Q: What does r2SCAN give for indium monoselenide (I4/mmm, no. 139)?
A: The volume of the unit cell is 200.3 Å³ and the number of formula units Z is 4.

Task: estimate the r2SCAN result for Sn₂CN₄ (Aea2, no. 41).
Answer: volume of the unit cell 532.5 Å³ and number of atoms in the cell 28

Task: estimate the r2SCAN result for LiMgZr2Pd2 (P4mm).
Answer: volume of the unit cell 107.4 Å³ and number of formula units Z 1

Q: What does r2SCAN give for AgLiO (R3m, no. 160)?
A: The volume of the unit cell (hexagonal axes, 36 atoms) is 427.4 Å³ and the volume per atom is 11.87 Å³.

Q: What does LDA give for rock-salt mercuric telluride (Fm3̄m, no. 225)?
A: The volume of the unit cell is 210.2 Å³, the number of formula units Z is 4 and the volume per atom is 26.28 Å³.

Task: estimate the SevenNet-l3i5 (machine-learned potential) result for Ni₃W₂Si Laves phase.
Answer: volume of the unit cell (Z = 2) 147.3 Å³ and volume per atom 12.27 Å³

Q: What does r2SCAN give for Bi2MnO4 (P21/c)?
A: The volume of the unit cell is 223.6 Å³, the number of formula units Z is 2 and the volume per atom is 15.97 Å³.

Q: What does r2SCAN+rVV10 give for U₃Pb₂S₈ (C2/m, no. 12)?
A: The volume of the unit cell is 740.2 Å³ and the number of formula units Z is 2.

Q: What does r2SCAN give for zirconium germanate (I4̄m2, no. 119)?
A: The volume of the unit cell (12 atoms) is 149.7 Å³ and the volume per atom is 12.47 Å³.

Q: What does PET-OMat-S (machine-learned potential) give for Fe7Ga (I4/mmm)?
A: The volume of the unit cell is 187.9 Å³, the number of formula units Z is 2 and the volume per atom is 11.74 Å³.

Task: estimate the HSE06 result for Lu₂NCl₃ (P2₁/m, no. 11).
Answer: volume of the unit cell (12 atoms) 258.8 Å³

Q: What does LDA give for ordered Mg₀.₂₅Cd₀.₂₅Hg₀.₅Se (I4̄2m, no. 121)?
A: The volume of the unit cell (16 atoms) is 438.6 Å³.